DFT results

r2SCAN predicts that Ag4SbS5 (space group I4/m) has a ⟨q_Bader⟩(Ag) of 0.54 e, a ⟨q_Bader⟩(Sb) of 1.49 e and a ⟨q_Bader⟩(S) of -0.73 e.
r2SCAN+rVV10 gives KLiBr2 (space group Cmcm) a ⟨q_Bader⟩(K) of 0.85 e, a ⟨q_Bader⟩(Li) of 0.89 e and a ⟨q_Bader⟩(Br) of -0.87 e.
r2SCAN+U gives Ti5NbO12 (space group C2/m) a ⟨q_Bader⟩(Ti) of 2.37 e, a ⟨q_Bader⟩(Nb) of 2.85 e and a ⟨q_Bader⟩(O) of -1.23 e.
r2SCAN predicts that CrPd12Al3 (space group P4/mmm) has a ⟨q_Bader⟩(Cr) of 1.03 e, a ⟨q_Bader⟩(Pd) of -0.52 e and a ⟨q_Bader⟩(Al) of 1.74 e.
r2SCAN+rVV10 gives HgNpGeI6 (space group P312) a ⟨q_Bader⟩(Hg) of 0.04 e, a ⟨q_Bader⟩(Np) of 1.87 e, a ⟨q_Bader⟩(Ge) of 0.76 e and a ⟨q_Bader⟩(I) of -0.45 e.
r2SCAN predicts that Nb6VPd (space group I4/mmm) has a ⟨q_Bader⟩(Nb) of 0.19 e, a ⟨q_Bader⟩(V) of 0.24 e and a ⟨q_Bader⟩(Pd) of -1.39 e.
r2SCAN predicts that Sr3Pd3Ga2 (space group Pnma) has a ⟨q_Bader⟩(Sr) of 1.33 e, a ⟨q_Bader⟩(Pd) of -1.24 e and a ⟨q_Bader⟩(Ga) of -0.14 e.
r2SCAN gives Y2AuAl6Ge4 (space group R-3m) a ⟨q_Bader⟩(Y) of 1.67 e, a ⟨q_Bader⟩(Au) of -4.14 e, a ⟨q_Bader⟩(Al) of 1.81 e and a ⟨q_Bader⟩(Ge) of -2.52 e.